{"compound": "CuSe6F2", "space_group": "P-1", "method": "r²SCAN+rVV10", "magnetic moment [μB/atom]": 0.0}
{"compound": "K2CeBiSe4", "space_group": "P2/m", "method": "r²SCAN+rVV10", "electron band mass [mₑ]": 0.42}